Compound & Symmetry & Method & Result \\
\hline
intermetallic Sr$_3$Ag$_{11}$ & Immm & r²SCAN & convex hull distance ΔE$_{hull}$ 22 meV/atom; crystal binding energy relative to isolated atoms 2.83 eV per atom; N(E$_F$) 0.30 per eV per atom; unenhanced Sommerfeld coefficient γ 10.1 mJ/(mol K²); mass per unit volume 7.58 g/cm^3 \\
CaNiO7P2 & #2 & r2SCAN+U & phonon entropy at 50 K 9 J/(mol K); phonon entropy at 100 K 40 J/(mol K); phonon entropy at 200 K 112 J/(mol K); phonon entropy at 298 K 176 J/(mol K); phonon entropy at 600 K 323 J/(mol K); phonon entropy at 1000 K 451 J/(mol K) \\
scandium niobium oxide Sc$_2$Nb$_2$O$_7$ & C2/m & PBEsol+DMFT & Sommerfeld constant 18.50 mJ/(mol K²) \\
MnPtTeO$_6$ & P-31c & r2SCAN+U & Cv (T = 50 K) 22.5 J/(mol K); Cv (T = 100 K) 62.1 J/(mol K); Cv (T = 200 K) 125.1 J/(mol K); Cv (T = 298 K) 163.8 J/(mol K); Cv (T = 600 K) 205.2 J/(mol K); Cv (T = 1000 K) 216.9 J/(mol K) \\
sodium rhenium oxide Na$_5$ReO$_6$ & C2/m & r²SCAN & phonon entropy at 50 K 16 J/(mol K); phonon entropy at 100 K 59 J/(mol K); phonon entropy at 200 K 160 J/(mol K); phonon entropy at 298 K 246 J/(mol K); phonon entropy at 600 K 431 J/(mol K); phonon entropy at 1000 K 577 J/(mol K) \\
sodium vanadium bromide NaV$_2$Br$_8$ & C2/m & r2SCAN+U+rVV10 & convex hull distance ΔE$_{hull}$ 109 meV/atom; N(E$_F$) 0.29 per eV per atom; unenhanced Sommerfeld coefficient γ 7.5 mJ/(mol K²); mass per unit volume 3.53 g/cm^3 \\
intermetallic MgCuIn$_4$ & I4/mcm & r²SCAN & convex hull distance ΔE$_{hull}$ 40 meV/atom; crystal binding energy relative to isolated atoms 2.58 eV per atom; N(E$_F$) 0.32 per eV per atom; unenhanced Sommerfeld coefficient γ 4.56 mJ/(mol K²); mass per unit volume 6.85 g/cm^3 \\
Sr2Pt3SnGe4 & P-4m2 & r²SCAN & convex hull distance ΔE$_{hull}$ 46 meV/atom; crystal binding energy relative to isolated atoms 4.65 eV per atom; N(E$_F$) 0.37 per eV per atom; unenhanced Sommerfeld coefficient γ 8.6 mJ/(mol K²); mass per unit volume 9.37 g/cm^3; formation energy per atom including spin-orbit coupling -0.697 eV per atom \\